Compound	Symmetry	Method	Result
YFe2GeSi	I4mm	r2SCAN	CIE L* 74; CIELAB a* (+ red, − green) 2; CIELAB b* 7; C* 8
LaSiAs3	Pna2_1	r2SCAN shifted to the HSE06 gap	calculated blueshift of the absorption onset from the bandgap 0.85 eV; threshold energy for direct absorption of 10 per micrometer 1.89 eV; direct optical absorption coefficient α at λ = 589 nm 13 per μm; theoretical maximum power conversion efficiency of a 0.5 μm thick solar cell from direct absorption 4.0 %